1. BST50(100) [I4mm] [perovskite (110)] covered by aluminum arsenide (110) [F-43m]: r2SCAN+rVV10 with HSE06 band edges Ev(film) - Ev(substrate) 3.19 eV, Ec(film) - Ec(substrate) 1.87 eV
2. P-4m2 InGaAs2(100) [zincblende (110)] on F-43m VFeSb(110): r2SCAN+rVV10 with HSE06 band edges Ev(film) - Ev(substrate) -0.23 eV, Ec(film) - Ec(substrate) -1.12 eV